Calculated properties

Formula, Theory, E above hull [meV atom⁻¹], Cohesive energy of the solid [eV per atom], Mass density [g/cm3], Formation energy with SOC [eV per atom], measured
malayaite (CaSnSiO5), DFT (r2SCAN), 0.0, 5.78, 4.52, -2.749, density = 4.3 g/cm³ (malayaite)